DFT results

Within DD-r²SCANH with spin-orbit coupling, indium gallium nitride (InGa₂N₃) (#9) is found to have a computed band gap E_g of 2.2 eV. hafnium zirconium nitride (Hf₂ZrN₂) (#12) was studied in HSE12+SOC, where its computed band gap E_g equals 0.0 eV. Within CAM-B3LYP, GePb₂Te₃ (#164) (at 4 gigapascals) is found to have a computed band gap E_g of 3.1 eV. HgNp(PO₄)₂ (#12) was studied in HSE, where its computed band gap E_g equals 4.0 eV.